Within DFT-r2SCAN, a (110) slab of Ba7Cu2Bi (Cmc21) is found to have an adsorption energy of whole N2 in r2SCAN of -2.24 eV.